monoclinic MgB2C4 (space group #15) by r2SCAN → unit cell volume (Z = 4) 269.4 Å³